Computed values

DFT (r2SCAN) gives monoclinic Ca₂NpVO₆ (No. 14) an average volume per atom of 12.6 Å³/atom.
HLE16 predicts that SrHe2TiF6 (Fm-3m) (on the lattice of CaHe2TiF6) has a ⟨ε∞⟩ of 1.998, a long-wavelength index of refraction (isotropic average) of 1.413 and a birefringence (ne − no) of 0.000.